First-principles data

- ScRhSi2 (Pnma): HSE06 + spin-orbit coupling c-axis Seebeck coefficient α<sub>c</sub> (undoped, T = 300 K) 2 μV/K, c-axis Seebeck coefficient α<sub>c</sub> (undoped, T = 600 K) 3 μV/K, c-axis Seebeck coefficient α<sub>c</sub> (undoped, T = 900 K) 2 μV/K
- Ba2ZnSbN (P21/m): HSE06 + spin-orbit coupling intrinsic Seebeck coefficient along the direction of highest electrical conductivity at 600 K 659 μV/K, intrinsic Seebeck coefficient along the direction of highest electrical conductivity at 900 K 452 μV/K, thermopower S at 600 K (undoped, direction of second-highest electrical conductivity) -402 μV/K, thermopower S at 900 K (undoped, direction of second-highest electrical conductivity) -296 μV/K, thermoelectric power of the undoped crystal along its least conducting principal axis at 600 K -195 μV/K, thermoelectric power of the undoped crystal along its least conducting principal axis at 900 K -208 μV/K
- Ag<sub>6</sub>MgF<sub>8</sub> (#148): r2SCAN + spin-orbit coupling (remark: The undoped crystal's own electrons and holes change the coefficient by 10 μV/K or more up to 10¹⁸ per cm³ at 600 K and up to 10²⁰ at 900 K, and the second set's often at heavier doping and lower temperature too. Those values, of which some even have their sign reversed, hang on the gap, and on giving electrons and holes the same relaxation time. r2SCAN usually makes a gap too narrow. HSE06 gives these bands a gap of 2.28 eV; The holes are so heavy that they may hop rather than move in bands, which the calculation assumes) intrinsic a-axis thermopower at 600 K -762 μV/K, intrinsic a-axis thermopower at 900 K -509 μV/K, c-axis Seebeck coefficient α<sub>c</sub> (undoped, T = 600 K) -764 μV/K, c-axis Seebeck coefficient α<sub>c</sub> (undoped, T = 900 K) -511 μV/K
- Ba<sub>3</sub>Co(CN)<sub>3</sub> (#176): r2SCAN + spin-orbit coupling (remark: The undoped crystal's own electrons and holes change the coefficient by 10 μV/K or more up to 10¹⁸ per cm³ at 600 K and up to 10¹⁹ at 900 K, and the second set's often at heavier doping and lower temperature too. Those values hang on the gap, and on giving electrons and holes the same relaxation time. r2SCAN usually makes a gap too narrow. HSE06 gives these bands a gap of 1.18 eV) intrinsic a-axis thermopower at 600 K -448 μV/K, intrinsic a-axis thermopower at 900 K -312 μV/K, c-axis Seebeck coefficient α<sub>c</sub> (undoped, T = 600 K) 286 μV/K, c-axis Seebeck coefficient α<sub>c</sub> (undoped, T = 900 K) 189 μV/K
- In<sub>2</sub>GeSe (#122): r2SCAN + spin-orbit coupling (remark: The undoped crystal's own electrons and holes change the coefficient by 10 μV/K or more up to 10¹⁸ per cm³ at 300 K, up to 10¹⁹ at 600 K and up to 10²⁰ at 900 K, and the second set's often at heavier doping and lower temperature too. Those values, of which some even have their sign reversed, hang on the gap, and on giving electrons and holes the same relaxation time. r2SCAN usually makes a gap too narrow. HSE06 gives these bands a gap of 0.43 eV) thermoelectric power of the undoped crystal at 300 K -200 μV/K, thermoelectric power of the undoped crystal at 600 K -110 μV/K, thermoelectric power of the undoped crystal at 900 K -88 μV/K
- Ag<sub>3</sub>P<sub>11</sub> (#8): r2SCAN + spin-orbit coupling (remark: The undoped crystal's own electrons and holes change the coefficient by 10 μV/K or more up to 10¹⁸ per cm³ at 900 K, and the second set's often at heavier doping and lower temperature too. Those values hang on the gap, and on giving electrons and holes the same relaxation time. r2SCAN usually makes a gap too narrow. HSE06 gives these bands a gap of 1.44 eV) thermoelectric power of the undoped crystal at 600 K 185 μV/K, thermoelectric power of the undoped crystal at 900 K 127 μV/K
- BaMgGe (#129): r2SCAN + spin-orbit coupling (remark: The undoped crystal's own electrons and holes change the coefficient by 10 μV/K or more up to 10²⁰ per cm³ at 300 K, up to 10²⁰ at 600 K and up to 10²¹ at 900 K, and the second set's often at heavier doping and lower temperature too. Those values hang on the overlap, and on giving electrons and holes the same relaxation time. r2SCAN can close a real gap. HSE06 gives these bands no gap) intrinsic a-axis thermopower at 300 K 18 μV/K, intrinsic a-axis thermopower at 600 K 32 μV/K, intrinsic a-axis thermopower at 900 K 39 μV/K, c-axis Seebeck coefficient α<sub>c</sub> (undoped, T = 300 K) -10 μV/K, c-axis Seebeck coefficient α<sub>c</sub> (undoped, T = 600 K) -24 μV/K, c-axis Seebeck coefficient α<sub>c</sub> (undoped, T = 900 K) -40 μV/K
- naldrettite (Pd<sub>2</sub>Sb): r2SCAN + spin-orbit coupling (remark: The undoped crystal's own electrons and holes change the coefficient by 10 μV/K or more up to 10²¹ per cm³ at 300 K, up to 10²¹ at 600 K and up to 10²¹ at 900 K, and the second set's often at heavier doping and lower temperature too. Those values, of which some even have their sign reversed, hang on the overlap, and on giving electrons and holes the same relaxation time. HSE06 gives these bands no gap) intrinsic a-axis thermopower at 300 K -1 μV/K, intrinsic a-axis thermopower at 600 K 2 μV/K, intrinsic a-axis thermopower at 900 K 5 μV/K, intrinsic Seebeck coefficient along the b axis at 300 K 4 μV/K, intrinsic Seebeck coefficient along the b axis at 600 K 11 μV/K, intrinsic Seebeck coefficient along the b axis at 900 K 19 μV/K
- Cu2GeO3 (Cc): r2SCAN + spin-orbit coupling (remark: The undoped crystal's own electrons and holes change the coefficient by 10 μV/K or more up to 10¹⁸ per cm³ at 300 K, up to 10²⁰ at 600 K and up to 10²¹ at 900 K, and the second set's often at heavier doping and lower temperature too. Those values, of which some even have their sign reversed, hang on the gap, and on giving electrons and holes the same relaxation time. r2SCAN usually makes a gap too narrow. HSE06 gives these bands a gap of 1.53 eV) thermoelectric power of the undoped crystal along its least conducting principal axis at 300 K -253 μV/K, thermoelectric power of the undoped crystal along its least conducting principal axis at 600 K -179 μV/K, thermoelectric power of the undoped crystal along its least conducting principal axis at 900 K -165 μV/K
- BiInSe<sub>3</sub> (#160): HSE06 + spin-orbit coupling intrinsic a-axis thermopower at 600 K -174 μV/K, intrinsic a-axis thermopower at 900 K -142 μV/K, c-axis Seebeck coefficient α<sub>c</sub> (undoped, T = 300 K) 185 μV/K, c-axis Seebeck coefficient α<sub>c</sub> (undoped, T = 600 K) 174 μV/K, c-axis Seebeck coefficient α<sub>c</sub> (undoped, T = 900 K) 173 μV/K
- YMgIn (#189): r2SCAN + spin-orbit coupling (remark: The undoped crystal's own electrons and holes change the coefficient by 10 μV/K or more up to 10²⁰ per cm³ at 300 K, up to 10²¹ at 600 K and up to 10²¹ at 900 K, and the second set's often at heavier doping and lower temperature too. Those values, of which some even have their sign reversed, hang on the overlap, and on giving electrons and holes the same relaxation time. r2SCAN can close a real gap. HSE06 gives these bands no gap) intrinsic a-axis thermopower at 300 K -2 μV/K, intrinsic a-axis thermopower at 600 K -10 μV/K, intrinsic a-axis thermopower at 900 K -15 μV/K, c-axis Seebeck coefficient α<sub>c</sub> (undoped, T = 300 K) -22 μV/K, c-axis Seebeck coefficient α<sub>c</sub> (undoped, T = 600 K) -35 μV/K, c-axis Seebeck coefficient α<sub>c</sub> (undoped, T = 900 K) -31 μV/K
- Ag<sub>2</sub>In<sub>2</sub>SiS<sub>6</sub> (#9): r2SCAN + spin-orbit coupling intrinsic Seebeck coefficient along the direction of highest electrical conductivity at 900 K -750 μV/K, thermopower S at 900 K (undoped, direction of second-highest electrical conductivity) -728 μV/K, thermoelectric power of the undoped crystal along its least conducting principal axis at 900 K -629 μV/K
- ordered In<sub>0.5</sub>Ga<sub>0.5</sub>N (#26): HSE06 + spin-orbit coupling thermoelectric power of the undoped crystal at 900 K -706 μV/K
- rock-salt thulium monobismuthide: HSE06 thermoelectric power of the undoped crystal at 300 K -5 μV/K, thermoelectric power of the undoped crystal at 600 K -11 μV/K, thermoelectric power of the undoped crystal at 900 K -15 μV/K
- SrSnSe2 (Cm): r2SCAN + spin-orbit coupling (remark: The undoped crystal's own electrons and holes change the coefficient by 10 μV/K or more up to 10¹⁸ per cm³ at 600 K and up to 10¹⁹ at 900 K, and the second set's often at heavier doping and lower temperature too. Those values hang on the gap, and on giving electrons and holes the same relaxation time. r2SCAN usually makes a gap too narrow. HSE06 gives these bands a gap of 0.62 eV) intrinsic Seebeck coefficient along the direction of highest electrical conductivity at 300 K -136 μV/K, intrinsic Seebeck coefficient along the direction of highest electrical conductivity at 600 K -74 μV/K, intrinsic Seebeck coefficient along the direction of highest electrical conductivity at 900 K -52 μV/K, thermopower S at 300 K (undoped, direction of second-highest electrical conductivity) 118 μV/K, thermopower S at 600 K (undoped, direction of second-highest electrical conductivity) -3 μV/K, thermopower S at 900 K (undoped, direction of second-highest electrical conductivity) -30 μV/K
- BaAg<sub>2</sub>SnSe<sub>3</sub>S (#1): HSE06 + spin-orbit coupling thermoelectric power of the undoped crystal at 600 K -126 μV/K, thermoelectric power of the undoped crystal at 900 K -52 μV/K
- CoIn<sub>3</sub> (#136): r2SCAN + spin-orbit coupling (remark: The undoped crystal's own electrons and holes change the coefficient by 10 μV/K or more up to 10²¹ per cm³ at 300 K, up to 10²¹ at 600 K and up to 10²¹ at 900 K, and the second set's often at heavier doping and lower temperature too. Those values, of which some even have their sign reversed, hang on the overlap, and on giving electrons and holes the same relaxation time) thermoelectric power of the undoped crystal at 300 K -6 μV/K, thermoelectric power of the undoped crystal at 600 K -21 μV/K, thermoelectric power of the undoped crystal at 900 K -44 μV/K
- BaCu<sub>2</sub>Se<sub>2</sub> (#139): r2SCAN + spin-orbit coupling (remark: The undoped crystal's own electrons and holes change the coefficient by 10 μV/K or more up to 10¹⁸ per cm³ at 600 K and up to 10¹⁹ at 900 K, and the second set's often at heavier doping and lower temperature too. Those values, of which some even have their sign reversed, hang on the gap, and on giving electrons and holes the same relaxation time. r2SCAN usually makes a gap too narrow. HSE06 gives these bands a gap of 1.16 eV) intrinsic a-axis thermopower at 300 K -802 μV/K, intrinsic a-axis thermopower at 600 K -442 μV/K, intrinsic a-axis thermopower at 900 K -299 μV/K, c-axis Seebeck coefficient α<sub>c</sub> (undoped, T = 300 K) 913 μV/K, c-axis Seebeck coefficient α<sub>c</sub> (undoped, T = 600 K) 662 μV/K, c-axis Seebeck coefficient α<sub>c</sub> (undoped, T = 900 K) 540 μV/K
- delta-diyttrium trisulfide: r2SCAN + spin-orbit coupling intrinsic Seebeck coefficient along the direction of highest electrical conductivity at 900 K -576 μV/K, thermopower S at 900 K (undoped, direction of second-highest electrical conductivity) 174 μV/K, thermoelectric power of the undoped crystal along its least conducting principal axis at 900 K 490 μV/K
- BaMg<sub>2</sub>Si<sub>2</sub> (#139): r2SCAN + spin-orbit coupling (remark: The undoped crystal's own electrons and holes change the coefficient by 10 μV/K or more up to 10²¹ per cm³ at 300 K, up to 10²¹ at 600 K and up to 10²¹ at 900 K, and the second set's often at heavier doping and lower temperature too. Those values, of which some even have their sign reversed, hang on the overlap, and on giving electrons and holes the same relaxation time. r2SCAN can close a real gap. HSE06 gives these bands no gap) thermoelectric power of the undoped crystal at 300 K 2 μV/K, thermoelectric power of the undoped crystal at 600 K -1 μV/K, thermoelectric power of the undoped crystal at 900 K -11 μV/K
- TlInS<sub>2</sub> (thallium indium sulfide) (#166): HSE06 + spin-orbit coupling thermoelectric power of the undoped crystal at 600 K -147 μV/K, thermoelectric power of the undoped crystal at 900 K -120 μV/K
- SrSnSeS (#25): HSE06 + spin-orbit coupling c-axis Seebeck coefficient α<sub>c</sub> (undoped, T = 300 K) -151 μV/K, c-axis Seebeck coefficient α<sub>c</sub> (undoped, T = 600 K) -121 μV/K, c-axis Seebeck coefficient α<sub>c</sub> (undoped, T = 900 K) -118 μV/K
- TaIrSi (#62): r2SCAN + spin-orbit coupling (remark: The undoped crystal's own electrons and holes change the coefficient by 10 μV/K or more up to 10²¹ per cm³ at 300 K, up to 10²¹ at 600 K and up to 10²¹ at 900 K, and the second set's often at heavier doping and lower temperature too. Those values, of which some even have their sign reversed, hang on the overlap, and on giving electrons and holes the same relaxation time. HSE06 gives these bands no gap) thermoelectric power of the undoped crystal at 300 K 0 μV/K, thermoelectric power of the undoped crystal at 600 K -2 μV/K, thermoelectric power of the undoped crystal at 900 K -5 μV/K
- AgInTe<sub>2</sub> (silver indium ditelluride) (#115): HSE06 + spin-orbit coupling intrinsic a-axis thermopower at 300 K -518 μV/K, intrinsic a-axis thermopower at 600 K -280 μV/K, intrinsic a-axis thermopower at 900 K -196 μV/K, c-axis Seebeck coefficient α<sub>c</sub> (undoped, T = 300 K) -582 μV/K, c-axis Seebeck coefficient α<sub>c</sub> (undoped, T = 600 K) -288 μV/K, c-axis Seebeck coefficient α<sub>c</sub> (undoped, T = 900 K) -196 μV/K
- K<sub>2</sub>AgBi (#63): HSE06 + spin-orbit coupling intrinsic a-axis thermopower at 600 K -795 μV/K, intrinsic a-axis thermopower at 900 K -544 μV/K, intrinsic Seebeck coefficient along the b axis at 600 K -433 μV/K, intrinsic Seebeck coefficient along the b axis at 900 K -289 μV/K, c-axis Seebeck coefficient α<sub>c</sub> (undoped, T = 600 K) -666 μV/K, c-axis Seebeck coefficient α<sub>c</sub> (undoped, T = 900 K) -488 μV/K
- BaAuSe<sub>3</sub> (#11): HSE06 + spin-orbit coupling intrinsic Seebeck coefficient along the direction of highest electrical conductivity at 300 K -3 μV/K, intrinsic Seebeck coefficient along the direction of highest electrical conductivity at 600 K -1 μV/K, intrinsic Seebeck coefficient along the direction of highest electrical conductivity at 900 K -1 μV/K, thermopower S at 300 K (undoped, direction of second-highest electrical conductivity) 9 μV/K, thermopower S at 600 K (undoped, direction of second-highest electrical conductivity) 17 μV/K, thermopower S at 900 K (undoped, direction of second-highest electrical conductivity) 16 μV/K
- Cu<sub>3</sub>TaTe<sub>3</sub>Se (#160): HSE06 + spin-orbit coupling thermoelectric power of the undoped crystal at 900 K 419 μV/K
- ZnO (P63mc): r2SCAN + spin-orbit coupling (remark: The undoped crystal's own electrons and holes change the coefficient by 10 μV/K or more up to 10¹⁸ per cm³ at 900 K, and the second set's often at heavier doping and lower temperature too. Those values hang on the gap, and on giving electrons and holes the same relaxation time. r2SCAN usually makes a gap too narrow. HSE06 gives these bands a gap of 2.45 eV) thermoelectric power of the undoped crystal at 900 K -524 μV/K
- AgHg<sub>2</sub>AlS<sub>4</sub> (#121): r2SCAN + spin-orbit coupling (remark: The undoped crystal's own electrons and holes change the coefficient by 10 μV/K or more up to 10¹⁹ per cm³ at 900 K, and the second set's often at heavier doping and lower temperature too. Those values, of which some even have their sign reversed, hang on the gap, and on giving electrons and holes the same relaxation time. r2SCAN usually makes a gap too narrow. HSE06 gives these bands a gap of 1.55 eV) thermoelectric power of the undoped crystal at 600 K -548 μV/K, thermoelectric power of the undoped crystal at 900 K -359 μV/K
- Ca<sub>2</sub>Sb<sub>2</sub>O<sub>2</sub>Se<sub>3</sub> (#12): r2SCAN + spin-orbit coupling (remark: The undoped crystal's own electrons and holes change the coefficient by 10 μV/K or more up to 10¹⁸ per cm³ at 600 K and up to 10¹⁹ at 900 K, and the second set's often at heavier doping and lower temperature too. Those values hang on the gap, and on giving electrons and holes the same relaxation time. r2SCAN usually makes a gap too narrow. HSE06 gives these bands a gap of 0.63 eV) thermoelectric power of the undoped crystal along its least conducting principal axis at 300 K 136 μV/K, thermoelectric power of the undoped crystal along its least conducting principal axis at 600 K 81 μV/K, thermoelectric power of the undoped crystal along its least conducting principal axis at 900 K 82 μV/K
- AgSn<sub>2</sub>As<sub>3</sub> (#9): r2SCAN + spin-orbit coupling (remark: The undoped crystal's own electrons and holes change the coefficient by 10 μV/K or more up to 10¹⁹ per cm³ at 300 K, up to 10²⁰ at 600 K and up to 10²⁰ at 900 K, and the second set's often at heavier doping and lower temperature too. Those values, of which some even have their sign reversed, hang on the overlap, and on giving electrons and holes the same relaxation time. r2SCAN can close a real gap. HSE06 gives these bands a gap of 0.04 eV) intrinsic Seebeck coefficient along the direction of highest electrical conductivity at 300 K 58 μV/K, intrinsic Seebeck coefficient along the direction of highest electrical conductivity at 600 K 16 μV/K, intrinsic Seebeck coefficient along the direction of highest electrical conductivity at 900 K -12 μV/K, thermopower S at 300 K (undoped, direction of second-highest electrical conductivity) -70 μV/K, thermopower S at 600 K (undoped, direction of second-highest electrical conductivity) -102 μV/K, thermopower S at 900 K (undoped, direction of second-highest electrical conductivity) -107 μV/K
- Ba<sub>2</sub>Bi<sub>2</sub>O<sub>2</sub>S<sub>3</sub> (#12): r2SCAN + spin-orbit coupling intrinsic Seebeck coefficient along the direction of highest electrical conductivity at 900 K -478 μV/K, thermopower S at 900 K (undoped, direction of second-highest electrical conductivity) 975 μV/K, thermoelectric power of the undoped crystal along its least conducting principal axis at 900 K 902 μV/K